Computed values

La2Ag2O2SeS (space group P4mm), negative charge carriers (e⁻) by HSE06 + SOC => Seebeck coefficient at 600 K (doping 1e+18 per cm³) -444 μV/K, Seebeck coefficient at 600 K (doping 1e+19 per cm³) -251 μV/K, Seebeck coefficient at 600 K (doping 1e+20 per cm³) -94 μV/K
NdCu2Ge2 (space group I4/mmm) by r2SCAN meta-GGA => electrons per atom (filled shells, Ge 4p) 3.2, band centre from the Fermi level (filled shells, Ge 4p) -3.36 eV
Cu3GaV4O14 (space group P1) by HSE06 hybrid DFT => calculated band gap 0.18 eV
Ba2Cu2AlF12 (space group P-1) by r2SCAN shifted to the HSE06 gap => refractive index at long wavelengths 2.00, electronic permittivity 3.98, refractive index at 589 nm 1.58, birefringence at long wavelengths 0.894, birefringence at 589 nm 0.366, onset of direct absorption at 1 per μm 0.91 eV
Y3Si (space group Pnma) by r2SCAN meta-GGA => energy of formation -0.50 eV/atom
face-centered cubic Ni, at a temperature of 300 K by r2SCAN meta-GGA (remark: metallic, and in good metals electrons carry most of the heat; the lattice part leaves out scattering by electrons, so may be too high) => electronic thermal conductivity by Wiedemann Franz at 300 K (PBEsol) 430 W/(m K), lattice thermal conductivity 40 W/(m K), isotopically pure lattice thermal conductivity 50 W/(m K), lattice thermal conductivity in 100 nm grains 31 W/(m K), lattice thermal diffusivity 11 mm²/s, isochoric heat capacity 3.60 MJ/(m³ K), heat capacity weighted anharmonic linewidth percent of frequency 0.59; vs observed: thermal conductivity 0.91 W/(cm K), or 91 W/(m K) (fcc, 300 K)
C4H6AgN3 (space group I-42d) by HSE06 hybrid DFT => calculated least direct gap 4.45 eV, calculated band gap with spin-orbit coupling 4.23 eV
amorphous 73.4HfO2–21.5Lu2O3–5.1Al2O3 (mol%) by r2SCAN with HSE06's shift (remark: a learned potential made the glass) => calculated Tauc gap 5.514 eV, refractive index at 633 nm 2.027
Ba3Al2Si4 (space group C2/m) by r2SCAN meta-GGA => nearest neighbours (Al–Si) 2.51 Å, nearest neighbours (Si–Si) 2.54 Å, nearest neighbours (Ba–Si) 3.22 Å
Zn2SiSe4 (space group I-4), temperature: 600, bands: hse06, carriers: holes, doping: 19 by strained cells' levels (r2SCAN, without spin-orbit coupling) => holes' deformation potential 1.9 eV
NaSi3BO8 (space group P-1) by r2SCAN meta-GGA => isotropic shear modulus 50.5 GPa, isotropic Young's modulus 124 GPa, isotropic Poisson's ratio 0.229, elastic constant C11 229 GPa, elastic constant C12 13.5 GPa, elastic constant C13 50.7 GPa
VRh4Zn2In (space group P4/mmm) by r2SCAN meta-GGA => shear modulus 71.8 GPa, Young's modulus 193 GPa, Poisson ratio 0.34, density 10.4 g/cm³, hydrostatic bulk modulus 204 GPa, universal anisotropy index 1.5
LaMg2Ir2 (space group I4/mmm) by r2SCAN meta-GGA => states at the Fermi level 0.40 per eV per atom
LiGaSSe (space group I2_12_12_1), -3% equibiaxial strain in (010), other strain components zero by SevenNet-0 (machine-learned potential) => lowest optical phonon at the zone centre (negative if imaginary) 77.46 cm⁻¹
Ba2ScAuO6 (space group Fm-3m) by vdW-DF3-opt1 => bulk modulus 151 GPa
AgNiF4 (space group I41md) by r2SCAN meta-GGA => energy of formation -1.78 eV/atom